[r²SCAN] ScZr2Al2 (P4/mbm): volume = 20.8 Å³ per atom
[r2SCAN+rVV10 with HSE06 band edges] Al4SbAs3 (P-43m), O replacing As: zero phonon line (electron capture at charge 0) = 0.80 eV, relaxation energy (electron capture at charge 0) = 0.74 eV, mean phonon energy (electron capture at charge 0) = 26 meV, lower bound on the Huang Rhys factor (electron capture at charge 0) = 28.5, classical barrier to nonradiative capture (electron capture at charge 0) = 0.00 eV
[SCAN+rVV10] LuInC3N6 (R3) (remark: doubtful: the cell isn't fully relaxed): mean electron mass = 0.59 electron masses
[r²SCAN] Y2Mg (Cmcm): elastic constant (C44) = 4.0 GPa, elastic constant (C55) = 40.4 GPa, elastic constant (C66) = 39.1 GPa
[r2SCAN+U] Cu3Fe4AmO12 (Im-3): net moment = 0.00 μB per atom
[r2SCAN with HSE06 band edges] SrAl2O4 (P21), Si on Al's site, site 2a at 0.22 0.32 0.71, in the growth that favours it most (remark: further charges may be stable): formation energy with Fermi level in mid gap = -0.86 eV
[HSE06] In2F3 (C2/m): theoretical band gap = 1.57 eV
[r2SCAN+U] LuNpO4 (P4/mmm): sizes of spin moments (with spin-orbit coupling, Np) = 1.78 μB, net spin moment (with spin-orbit coupling) = 1.89 μB per formula unit
[r²SCAN] SrScSn (P4/nmm): interband ε2 (3 eV) = 8.8, interband ε2 (5 eV) = 5.8
[r²SCAN] Y12Ni6Zn (Im-3): field gradient Vzz (Y) = -3.13 ×10²¹ V/m², field gradient's asymmetry (Y) = 0.61, field gradient Vzz (Ni) = -5.59 ×10²¹ V/m², field gradient's asymmetry (Ni) = 0.99, quadrupole coupling size (Ni) = 21.9 MHz, highest NQR line (Ni) = 12.6 MHz
[r²SCAN] Li2Ba2Cd (Immm): field gradient Vzz (Li) = 0.12 ×10²¹ V/m², field gradient Vzz (Ba) = 2.03 ×10²¹ V/m², field gradient's asymmetry (Ba) = 0.87, quadrupole coupling size (Ba) = 11.6 MHz
[r2SCAN+rVV10 with HSE06 band edges] P42/mnm SnO2(100) on P-3m1 SnSe2(0001): valence offset (film less substrate) = -2.05 eV, conduction offset (film less substrate) = -0.470 eV
[r²SCAN] Ti2Ni2Sn (Cmmm): interband ε2 (0.5 eV) = 49, interband ε2 (0.75 eV) = 47, interband ε2 (1 eV) = 27, interband ε2 (1.25 eV) = 21, interband ε2 (1.5 eV) = 23, interband ε2 (2 eV) = 24
[r2SCAN+rVV10 shifted to the HSE06 gap] AgZnGaTe3 (Cm): theoretical onset above band gap = 0.22 eV, onset of direct absorption at 10 per μm = 2.43 eV, direct absorption at 589 nm = 6.5 per μm, efficiency of an ideal solar cell 0.5 μm thick by direct absorption = 26.7 %
[r²SCAN] Ca2AgSbO6 (P2_1/m): electron Frohlich coupling = 1.80, electron polaron binding = 105 meV, electron polaron mass = 1.7 m_e, mean longitudinal polar phonon = 57 meV
[r²SCAN] YTi2Rh3 (P4/mmm): states at the Fermi level per eV per atom of its element (Y 4d) = 0.76, states at the Fermi level per eV per atom of its element (Ti 3d) = 0.65, states at the Fermi level per eV per atom of its element (Rh 4d) = 0.38
[HSEsol] CaC6 (R-3m): volume = 10.2 Å³ per atom
[PBEsol + spin-orbit coupling] Ti4MoIr3 (I4/mmm): phonon energy below which half of the resistivity at 77 K lies = 13 meV
[PBE0] θ-aluminum oxide (C2/m), complex of Hf replacing Al and Hf replacing Al: binding energy (positive if they attract) (Hf_Al(+1) + Hf_Al(+1) → Hf_Al–Hf_Al(+2)) = -0.40 eV, binding energy (positive if they attract) (Hf_Al(0) + Hf_Al(+1) → Hf_Al–Hf_Al(+1)) = 0.52 eV, binding energy (positive if they attract) (Hf_Al(0) + Hf_Al(0) → Hf_Al–Hf_Al(0)) = 0.96 eV
[r2SCAN + spin-orbit coupling] MgHfNi2Bi2 (I-42d), p-type conduction (remark: The undoped crystal's own electrons and holes change the coefficient by 10 μV/K or more up to 10¹⁸ per cm³ at 300 K, up to 10¹⁹ at 600 K and up to 10²⁰ at 900 K, and the second set's often at heavier doping and lower temperature too. Those values hang on the gap, and on giving electrons and holes the same relaxation time. HSE06 gives these bands a gap of 0.26 eV): highest power factor over relaxation time (with a coefficient of at least 100 microvolt per K, 300 K) = 2.9 ×10¹⁰ W/(m K² s), highest power factor over relaxation time (with a coefficient of at least 100 microvolt per K, 600 K) = 18 ×10¹⁰ W/(m K² s)
[r²SCAN] Ni3RhSe4 (P-43m): states at the Fermi level = 0.75 per eV per atom
[r²SCAN] YPt5As (P4/mmm): shear modulus = 57.4 GPa, Young's modulus = 157 GPa, Poisson ratio = 0.36, density = 15.9 g/cm³, hydrostatic bulk modulus = 192 GPa, universal anisotropy index = 0.54
[r2SCAN+rVV10 with HSE06 band edges] BiCuO2 (P2_1/m), Sn replacing Bi: zero phonon line (hole capture at charge -1) = 1.20 eV
[HSE06] HfO2 (Pca21), Si on Hf's site next to Ta on Hf's site (remark: some electrons of Si_Hf–Ta_Hf(-4) may be the host's own; the host may rearrange around Si_Hf–Ta_Hf(-4)): metastable transition level above valence band (-3/-4) = 5.30 eV, metastable transition level below conduction band (-3/-4) = 0.78 eV, metastable transition level above valence band (-4/-5) = 5.73 eV, metastable transition level below conduction band (-4/-5) = 0.35 eV